DFT results

Crystal, Symmetry, Functional, Bandwidth of spin-wave excitations [meV]
C₆H₄Cl₂N₂NiO, "P2/c, No. 13", r2SCAN+rVV10, 30
AgCuPtO4, Imma, r²SCAN, 190
intermetallic Sc₃Mg₂Al, "P4/mmm, No. 123", r²SCAN, 183